Simulation summary

compound  space group  system  theory  result
ZnTe  F-43m  interstitial Zn  HSE06  double donor level (2+/+) above Ev 1.12 eV; double donor level (2+/+) below Ec 1.20 eV; donor level (+/0) above Ev 1.35 eV; donor level (+/0) below Ec 0.97 eV
InGa3Al4N8  P3m1, No. 156  +2.25% uniaxial strain along [0001], other dimensions held  HSE06  calculated Eg 2.39 eV
In4GaPAs4  Imm2, No. 44  -2.4% uniaxial strain along [010]  r²SCAN  d_max from In to its first coordination shell 2.628 angstrom; mean lateral strain ε_lat 0.626 %
stannite Cu2ZnGeSe4  I-42m, No. 121  -  HSE06 + spin-orbit coupling  ni at 600 K 1e+16 per cm³; ni at 900 K 2.8e+17 per cm³